{"formula": "Bi3AsTe3", "sg": "P21/m", "case": "electrons", "xc": "HSE06 with spin–orbit coupling", "S (300 K, doping 1e+18 cm⁻³) [uV/K]": -68, "S (300 K, doping 1e+19 cm⁻³) [uV/K]": -77, "S (300 K, doping 1e+20 cm⁻³) [uV/K]": -102, "S (300 K, doping 1e+21 cm⁻³) [uV/K]": -41}
{"formula": "cubic Sr2FeH6", "sg": "Fm-3m", "case": "holes", "xc": "HSE06 with spin–orbit coupling", "remark": "The holes are so heavy that they may hop rather than move in bands, which the calculation assumes", "S (300 K, doping 1e+18 cm⁻³) [uV/K]": 849, "S (300 K, doping 1e+19 cm⁻³) [uV/K]": 651, "S (300 K, doping 1e+20 cm⁻³) [uV/K]": 453, "S (300 K, doping 1e+21 cm⁻³) [uV/K]": 259}
{"formula": "rhombohedral HgGa4As4Se", "sg": "R3m", "case": "n-type carriers", "xc": "HSE06 with spin–orbit coupling", "S (300 K, doping 1e+18 cm⁻³) [uV/K]": -150, "S (300 K, doping 1e+19 cm⁻³) [uV/K]": -45}
{"formula": "BaSr2ZrO5", "sg": "Immm", "case": "electrons", "xc": "r2SCAN with spin–orbit coupling", "S (300 K, doping 1e+18 cm⁻³) [uV/K]": -530, "S (300 K, doping 1e+19 cm⁻³) [uV/K]": -334, "S (300 K, doping 1e+20 cm⁻³) [uV/K]": -157, "S (300 K, doping 1e+21 cm⁻³) [uV/K]": -47}